1. YB12 (Fm-3m), Y 3d5/2 core level: HSE06 electron binding energy with the Fermi level taken as zero 154.63 eV
2. hexagonal CuYSi (P63/mmc, No. 194), Si 2p3/2 photoelectron line: HSE06 electron binding energy with the Fermi level taken as zero 98.30 eV
3. GdNiSi2 (Cmcm), Si 2p core level, reference: silicon, in space group 227: r2SCAN electron binding energy with the Fermi level taken as zero 98.76 eV, binding energy shift ΔE_B -0.03 eV, initial-state core-level shift 0.34 eV, final-state contribution to the core-level shift -0.38 eV
4. cubic In2Ca6O (Fm-3m, No. 225), In 3d5/2 photoelectron line: HSE06 electron binding energy with the Fermi level taken as zero 440.30 eV
5. Chevrel-phase Mo6TmS8, Mo 3d photoelectron line, reference: molybdenum, in space group 229: r2SCAN electron binding energy with the Fermi level taken as zero 227.36 eV, binding energy shift ΔE_B -0.54 eV, initial-state core-level shift -0.53 eV, final-state contribution to the core-level shift -0.01 eV
6. Ti2InN (P63/mmc), Ti 2p core level, reference: titanium, in space group 194: r2SCAN electron binding energy with the Fermi level taken as zero 454.22 eV, binding energy shift ΔE_B 0.42 eV, initial-state core-level shift 0.45 eV, final-state contribution to the core-level shift -0.03 eV
7. SrFeGa3 (Pm-3m), Sr 3d core level, reference: strontium, in space group 225: r2SCAN electron binding energy with the Fermi level taken as zero 133.21 eV, binding energy shift ΔE_B -0.99 eV, initial-state core-level shift -0.94 eV, final-state contribution to the core-level shift -0.06 eV
8. hexagonal AuScGe (P63mc, No. 186), Ge 3d photoelectron line, reference: germanium, in space group 227: r2SCAN electron binding energy with the Fermi level taken as zero 29.56 eV, binding energy shift ΔE_B 0.20 eV, initial-state core-level shift 0.41 eV, final-state contribution to the core-level shift -0.22 eV
9. orthorhombic Sn2Rh (Cmce, No. 64), Rh 3d5/2 photoelectron line: HSE06 electron binding energy with the Fermi level taken as zero 304.95 eV
10. cubic Al12Mo (Im-3, No. 204), Mo 3d photoelectron line, reference: molybdenum, in space group 229: r2SCAN electron binding energy with the Fermi level taken as zero 226.64 eV, binding energy shift ΔE_B -1.26 eV, initial-state core-level shift -1.22 eV, final-state contribution to the core-level shift -0.04 eV
11. La2Ni2In (P4/mbm), Ni 2p3/2 core level: HSE06 electron binding energy with the Fermi level taken as zero 849.94 eV
12. monoclinic Ta6S (C2/c, No. 15), S 2p photoelectron line, reference: 2H-TaS2, in space group 194: r2SCAN electron binding energy with the Fermi level taken as zero 163.62 eV, binding energy shift ΔE_B 2.81 eV, initial-state core-level shift 2.60 eV, final-state contribution to the core-level shift 0.21 eV
13. cubic antiperovskite SnBa3O, O 1s photoelectron line, reference: IrO2, in space group 136: r2SCAN electron binding energy with the Fermi level taken as zero 529.56 eV, binding energy shift ΔE_B -0.44 eV, initial-state core-level shift -1.15 eV, final-state contribution to the core-level shift 0.70 eV